Simulation summary

According to r2SCAN meta-GGA, the Fe-Co compound Fe7Co in No. 166 has a magnetic moment per formula unit of 20.34 μB.

At the r2SCAN meta-GGA level, NaCaSb3O9 in R-3 shows a magnetic moment per formula unit of 0.00 μB.

At the HSE06 hybrid DFT level, NiAg2Mn2O6 in R-3 (remark: not the ground state) shows a magnetic moment per formula unit of 8.00 μB.

At the r2SCAN+rVV10 level, sodium copper beryllium phosphide (Na2CuBe3P3) in No. 194 shows a magnetic moment per formula unit of 0.00 μB.

According to GGA-PBE, VFePt3Ni3 in P-4m2 (remark: another spin order may be lower) has a magnetic moment per formula unit of 5.56 μB.

According to r2SCAN meta-GGA, K2MnI6 in Fm-3m (remark: another spin order may be lower) has a magnetic moment per formula unit of 3.12 μB.

At the HSE06+D3 level, CdInSbTe in No. 31 shows a magnetic moment per formula unit of 0.00 μB.

According to r2SCAN+rVV10, lanthanum iron rhodium telluride (La2FeRhTe6) in No. 164 (remark: the magnetic order is undecided) has a magnetic moment per formula unit of 0.00 μB.

According to HSE06 hybrid DFT, pyrochlore samarium dititanate (remark: 4f moments left out) has a magnetic moment per formula unit of 0.00 μB.